Calculated properties

r2SCAN with HSE06 band edges predicts that N on S's site in CuGa2AsS2 (I-4m2) (in the growth that favours it most) (remark: further charges may be stable) has a formation energy (E_F = E_g/2) of 2.27 eV. r2SCAN+D3(BJ) predicts that orthorhombic TiGeTe4 (Cmc2_1) has a lattice constant a of 3.903 Å, a length of lattice vector b of 15.96 Å, a c of 10.84 Å, a density of 6.209 g/cc, a mean nearest-neighbor separation of 2.691 Å and a mean interlayer spacing ⟨d⟩ of 7.978 Å. r2SCAN+SOC gives tetragonal BaFeF6 (I4/mmm) a spin-only magnetisation of 0.27 T. r2SCAN+rVV10 with HSE06 band edges gives an erbium-for-cadmium substitution (ErCd) in orthorhombic Cu2CdSnTe2S2 (Fmm2) (remark: 4f levels left out) a (+/0) defect level above the top of the valence band of 0.55 eV and a (+/0) defect level below the bottom of the conduction band of 0.01 eV.